DFT results

formula, space group, method, result
PdPt₄, I4/m, r²SCAN, unit cell volume (10 atoms) 152.0 Å³
CoNiPd₂, Cmmm, EAM (force field), unit cell volume 105.2 Å³; number of formula units Z 2
potassium fluorosilicate (K₂SiF₆), R-3m, r²SCAN, unit cell volume (hexagonal axes) 746.8 Å³; number of formula units Z 6; volume per atom 13.83 Å³
cubic PTO, Pm-3m, GGA-PBE, unit cell volume (5 atoms) 62.51 Å³
tetragonal bismuth chloride oxide, -, DFT-LDA, unit cell volume (6 atoms) 108.1 Å³; volume per atom 18.02 Å³
Ac₃Th, P4/mmm, r²SCAN, unit cell volume (Z = 1) 167.4 Å³
Ag₇LiO₄, C2/m, GGA-PBEsol, unit cell volume 396.2 Å³; number of atoms in the cell 24
ReRu₃, P6₃/mmc, GGA-PBEsol, unit cell volume (8 atoms) 108.7 Å³; volume per atom 13.59 Å³
AlGa₃N₄, Pm, GFN1-xTB (tight binding), unit cell volume 102.5 Å³; number of formula units Z 1
AgInMgPd, F-43m, r²SCAN, unit cell volume (Z = 4) 280.8 Å³
TlTa2Se4, P3m1, vdW-DF-cx, unit cell volume 159.4 Å³; number of atoms in the cell 7
H₆LiMg₂NaPd₂, P-3m1, GGA-PBE, unit cell volume 141.8 Å³; number of atoms in the cell 12